Formula  Symmetry  Method  Formation energy [eV atom⁻¹]
orthorhombic EuCe3O4Cl4  #25  r2SCAN+U  -3.4